DFT results

At the DFT (r2SCAN) level, CaCdPb [P-62m] shows a zz component of the Ca electric-field-gradient tensor in its principal axis system of 1.52 ×10²¹ V/m², a η_Q(Ca) of 0.62, a Ca quadrupolar coupling constant C_Q (absolute value) of 1.50 MHz, a highest ν_NQR(Ca) of 0.309 MHz, a zz component of the Cd electric-field-gradient tensor in its principal axis system of -2.85 ×10²¹ V/m² and a η_Q(Cd) of 0.39.
At the r²SCAN+rVV10 level, Rb2Y2USe6 [C2/m] shows a zz component of the Rb electric-field-gradient tensor in its principal axis system of -4.53 ×10²¹ V/m², a η_Q(Rb) of 0.05, a Rb quadrupolar coupling constant C_Q (absolute value) of 14.6 MHz, a highest ν_NQR(Rb) of 7.32 MHz, a zz component of the Y electric-field-gradient tensor in its principal axis system of 1.36 ×10²¹ V/m² and a η_Q(Y) of 0.13.
According to r²SCAN+rVV10, BaLa4Te5 [C2/m] has a zz component of the Ba electric-field-gradient tensor in its principal axis system of 1.38 ×10²¹ V/m², a η_Q(Ba) of 0.23, a Ba quadrupolar coupling constant C_Q (absolute value) of 7.90 MHz and a highest ν_NQR(Ba) of 3.98 MHz.
According to r²SCAN+rVV10, Y5CTe5 [C2/m] has a zz component of the C electric-field-gradient tensor in its principal axis system of 2.20 ×10²¹ V/m² and a η_Q(C) of 0.27.
At the DFT (r2SCAN) level, CsVO(SO4)2 [P21/c] shows a zz component of the Cs electric-field-gradient tensor in its principal axis system of -4.92 ×10²¹ V/m², a η_Q(Cs) of 0.90, a Cs quadrupolar coupling constant C_Q (absolute value) of 0.408 MHz, a highest ν_NQR(Cs) of 0.080 MHz, a zz component of the V electric-field-gradient tensor in its principal axis system of -3.48 ×10²¹ V/m² and a η_Q(V) of 0.77.
According to r²SCAN+rVV10, Cs2RaI4 [C2/m] has a zz component of the Cs electric-field-gradient tensor in its principal axis system of 2.72 ×10²¹ V/m², a η_Q(Cs) of 0.55, a Cs quadrupolar coupling constant C_Q (absolute value) of 0.226 MHz, a highest ν_NQR(Cs) of 0.047 MHz, a zz component of the Ra electric-field-gradient tensor in its principal axis system of 12.7 ×10²¹ V/m² and a η_Q(Ra) of 0.12.
At the DFT (r2SCAN) level, Ta4ZnC2As [P-6m2] shows a zz component of the Zn electric-field-gradient tensor in its principal axis system of -8.87 ×10²¹ V/m², a η_Q(Zn) of 0.00, a Zn quadrupolar coupling constant C_Q (absolute value) of 26.2 MHz, a highest ν_NQR(Zn) of 7.85 MHz, a zz component of the C electric-field-gradient tensor in its principal axis system of 0.16 ×10²¹ V/m² and a η_Q(C) of 0.00.
According to r²SCAN+rVV10, HoAgTe2 [P-421m] has a zz component of the Ag electric-field-gradient tensor in its principal axis system of 4.40 ×10²¹ V/m², a η_Q(Ag) of 0.00, a zz component of the Te electric-field-gradient tensor in its principal axis system of 12.3 ×10²¹ V/m² and a η_Q(Te) of 0.90.
According to DFT (r2SCAN), Ni3IrCu2 [Fddd] has a zz component of the Cu electric-field-gradient tensor in its principal axis system of -0.44 ×10²¹ V/m², a Cu quadrupolar coupling constant C_Q (absolute value) of 2.35 MHz and a highest ν_NQR(Cu) of 1.17 MHz.
At the DFT (r2SCAN) level, LaNiRhGe2 [P4/nmm] shows a zz component of the La electric-field-gradient tensor in its principal axis system of 0.19 ×10²¹ V/m², a η_Q(La) of 0.00, a La quadrupolar coupling constant C_Q (absolute value) of 0.955 MHz, a highest ν_NQR(La) of 0.205 MHz, a zz component of the Ni electric-field-gradient tensor in its principal axis system of -1.62 ×10²¹ V/m² and a η_Q(Ni) of 0.00.
According to DFT (r2SCAN), LaPtAl4Ge2 [R-3m] has a zz component of the La electric-field-gradient tensor in its principal axis system of 1.88 ×10²¹ V/m², a η_Q(La) of 0.00, a La quadrupolar coupling constant C_Q (absolute value) of 9.38 MHz, a highest ν_NQR(La) of 2.01 MHz, a zz component of the Ge electric-field-gradient tensor in its principal axis system of -3.07 ×10²¹ V/m² and a η_Q(Ge) of 0.00.
According to r²SCAN+U, Ag3CrF6 [R-3c] has a zz component of the Ag electric-field-gradient tensor in its principal axis system of -3.11 ×10²¹ V/m², a η_Q(Ag) of 0.36, a zz component of the Cr electric-field-gradient tensor in its principal axis system of 0.43 ×10²¹ V/m², a η_Q(Cr) of 0.00, a Cr quadrupolar coupling constant C_Q (absolute value) of 1.57 MHz and a highest ν_NQR(Cr) of 0.784 MHz.
At the DFT (r2SCAN) level, Sc4Mg3Ag [P4/mmm] shows a zz component of the Ag electric-field-gradient tensor in its principal axis system of -3.28 ×10²¹ V/m² and a η_Q(Ag) of 0.00.
According to DFT (r2SCAN), SrNiSn3 [Pmn21] has a zz component of the Sr electric-field-gradient tensor in its principal axis system of -4.64 ×10²¹ V/m², a η_Q(Sr) of 0.54, a Sr quadrupolar coupling constant C_Q (absolute value) of 34.2 MHz, a highest ν_NQR(Sr) of 5.57 MHz, a zz component of the Ni electric-field-gradient tensor in its principal axis system of -3.68 ×10²¹ V/m² and a η_Q(Ni) of 0.37.
According to DFT (r2SCAN), Fr2TlGaF6 [Fm-3m] has a zz component of the Fr electric-field-gradient tensor in its principal axis system of 0.00 ×10²¹ V/m², a zz component of the Tl electric-field-gradient tensor in its principal axis system of 0.00 ×10²¹ V/m², a zz component of the Ga electric-field-gradient tensor in its principal axis system of 0.00 ×10²¹ V/m², a zz component of the F electric-field-gradient tensor in its principal axis system of 8.99 ×10²¹ V/m² and a η_Q(F) of 0.00.
At the DFT (r2SCAN) level, AgCrSe2 (silver chromium diselenide) [R-3m] shows a zz component of the Se electric-field-gradient tensor in its principal axis system of 8.80 ×10²¹ V/m² and a η_Q(Se) of 0.00.
According to DFT (r2SCAN), CaHf4N6 [Cmcm] has a zz component of the Ca electric-field-gradient tensor in its principal axis system of 3.71 ×10²¹ V/m², a η_Q(Ca) of 0.09, a Ca quadrupolar coupling constant C_Q (absolute value) of 3.66 MHz and a highest ν_NQR(Ca) of 0.783 MHz.
At the r²SCAN+rVV10 level, NH4SbF6 [C2/c] shows a zz component of the N electric-field-gradient tensor in its principal axis system of -0.173 ×10²¹ V/m², a η_Q(N) of 0.27, a N quadrupolar coupling constant C_Q (absolute value) of 0.086 MHz, a highest ν_NQR(N) of 0.070 MHz, a zz component of the Sb electric-field-gradient tensor in its principal axis system of -2.49 ×10²¹ V/m² and a η_Q(Sb) of 0.70.
At the r²SCAN+rVV10 level, Y4SnSe2 [Cmcm] shows a zz component of the Sn electric-field-gradient tensor in its principal axis system of -12.6 ×10²¹ V/m², a η_Q(Sn) of 0.77, a zz component of the Se electric-field-gradient tensor in its principal axis system of -3.34 ×10²¹ V/m² and a η_Q(Se) of 0.85.
According to DFT (r2SCAN), GaSb2O6 [P42/mnm] has a zz component of the Ga electric-field-gradient tensor in its principal axis system of 2.26 ×10²¹ V/m², a η_Q(Ga) of 0.53, a Ga quadrupolar coupling constant C_Q (absolute value) of 9.35 MHz, a highest ν_NQR(Ga) of 4.89 MHz, a zz component of the Sb electric-field-gradient tensor in its principal axis system of 4.45 ×10²¹ V/m² and a η_Q(Sb) of 1.
According to DFT (r2SCAN), Mg5Rh4Cu [P4/mmm] has a zz component of the Cu electric-field-gradient tensor in its principal axis system of -3.52 ×10²¹ V/m², a η_Q(Cu) of 0.00, a Cu quadrupolar coupling constant C_Q (absolute value) of 18.7 MHz and a highest ν_NQR(Cu) of 9.36 MHz.
At the DFT (r2SCAN) level, Y2PtAu3Ga4 [P-4m2] shows a zz component of the Y electric-field-gradient tensor in its principal axis system of 2.67 ×10²¹ V/m² and a η_Q(Y) of 0.29.
At the r²SCAN+U level, NaNiAsO4 [R-3] shows a zz component of the Na electric-field-gradient tensor in its principal axis system of -1.77 ×10²¹ V/m², a η_Q(Na) of 0.00, a Na quadrupolar coupling constant C_Q (absolute value) of 4.44 MHz, a highest ν_NQR(Na) of 2.22 MHz, a zz component of the Ni electric-field-gradient tensor in its principal axis system of -0.121 ×10²¹ V/m² and a η_Q(Ni) of 0.04.
According to DFT (r2SCAN), La8RuIr5 [I-4] has a zz component of the Ru electric-field-gradient tensor in its principal axis system of -9.75 ×10²¹ V/m², a η_Q(Ru) of 0.00, a Ru quadrupolar coupling constant C_Q (absolute value) of 108 MHz and a highest ν_NQR(Ru) of 32.5 MHz.